DFT results

HSE12s run on Au₂AgSn [P4/mmm, tetragonal] finished: DOS near EF (about ±0.2 eV) = 0.233 states/eV per atom, Fermi velocity averaged over the Fermi surface = 11.72 10⁵ m/s
HSE06 run on RhSbO4 [I41md] finished: electronic part of the relative permittivity (εel) = 5.40, real part of the refractive index = 2.32, Δn = 0.220, reflectance R (hν < Eg) = 0.159, electronic part of the polarisability (αel) = 9.52 Å³ per formula unit
WC run on C14 TiCr2 [P63/mmc], -3% biaxial strain in the (0001) plane, other dimensions held finished: DOS near EF (about ±0.4 eV) = 0.751 states/eV per atom
r2SCAN run on Co2Pd [I4/mmm] finished: magnitude of the Pd quadrupole coupling constant = 37.3 MHz, frequency of the uppermost Pd NQR line = 11.2 MHz
r2SCAN run on (101̄0) LiMg₂RuH₇ surface [P6₃/mmc, hexagonal], Mg₂H₃-terminated, with 4 H beneath finished: outward displacement of the outermost Mg atoms relative to the slab centre = -0.29 Å
HSE06 + SOC run on Al₀.₇₅Ga₀.₂₅As₀.₃₁₂₅P₀.₆₈₇₅/AlP₀.₁₈₇₅As₀.₈₁₂₅ on a (001) AlP₀.₈₇₅Sb₀.₁₂₅ substrate finished: conduction-band edge of the second layer above that of the first layer = -0.033 eV, valence-band edge of the first layer above that of the second layer = -0.136 eV, theoretical band gap Eg of the first layer = 2.039 eV, theoretical band gap Eg of the second layer = 1.870 eV
r2SCAN run on (100) lacunar spinel GaNb₄Se₈ surface finished: surface formation energy = 0.33 J/m²
r²SCAN with HSE06 band edges run on TiO₂-B, S substitutional on O, crystallographic site 4i, (x, y, z) = (0.13, 0, 0.5) (remark: further charges may be stable) finished: ZPL energy for hole capture by the 0 charge state = 2.37 eV, relaxation energy for hole capture in charge state 0 = 1.22 eV, average phonon energy for hole capture in charge state 0 = 49 meV, lower bound on the electron–phonon coupling strength (Huang–Rhys S) for hole capture at defect charge 0 = 24.6, classical hole capture barrier (q = 0) = 0.27 eV, luminescence band maximum for radiative capture of a hole by the defect with charge 0 = 1.16 eV